DFT results

According to r²SCAN+rVV10, BaCa3Se4 in P63/mmc has a K0 of 49 GPa.
According to DFT-r2SCAN, rhombohedral Bi3ZrIr4O14 in R-3m has a formation energy of -1.4 eV per atom.